Simulation summary

When ScAl7N8 (Cm) is calculated with r2SCAN+rVV10, the magnetic moment is 0.00 μB per formula unit. We ran DFT-PBEsol on AlTi₂La₃O₉ (P-3m1) (remark: another spin order may be lower) and found that its magnetic moment is 0.83 μB per formula unit. When ilmenite-type magnesium metastannate (R-3) is calculated with vdW-DF-cx, the magnetic moment is 0.00 μB per formula unit. When PtCo₅MoTa (Amm2) is calculated with DFT-PBEsol (remark: another spin order may be lower), the magnetic moment is 1.76 μB per formula unit. We ran r2SCAN+U on CuAs₂O₆ (C2/c) and found that its magnetic moment is 0.00 μB per formula unit. We ran r2SCAN+rVV10 on OsLiF₆ (R-3) (remark: doubtful: it relaxed to a cell whose proportions differ from the given one's by over 8%; other calculations of this phase find no net moment) and found that its magnetic moment is 3.00 μB per formula unit. When CrAgTe₂ (R-3m) is calculated with r2SCAN+SOC (remark: other calculations of this phase find no net moment), the magnetic moment is 3.01 μB per formula unit. When ScBi₅O₉ (Cm) is calculated with r2SCAN+rVV10, the magnetic moment is 0.00 μB per formula unit. When Y4Bi4AuRhSn6O28 (P1) is calculated with r2SCANh, the magnetic moment is 0.00 μB per formula unit. We ran DFT-PBEsol on Pu₂AsP (P4/mmm) (remark: another spin order may be lower) and found that its magnetic moment is 9.94 μB per formula unit. We ran DFT (LDA) on rutile vanadium(IV) oxide and found that its magnetic moment is 0.95 μB per formula unit. When FeNiOF₃ (Amm2) is calculated with r2SCAN+U, the magnetic moment is 0.00 μB per formula unit. When TiTe₅ (Cmcm) is calculated with vdW-DF3-opt2, the magnetic moment is 0.00 μB per formula unit. When Fe₂CaSrO₆ (P4/mmm) is calculated with DFT-PBE (remark: another spin order may be lower), the magnetic moment is 7.05 μB per formula unit. We ran DFT (r2SCAN) on Au₂GdGe₂ (I4/mmm) and found that its magnetic moment is 0.00 μB per formula unit. We ran DFT (r2SCAN) on Cu5Au7 (C2/m) and found that its magnetic moment is 0.00 μB per formula unit.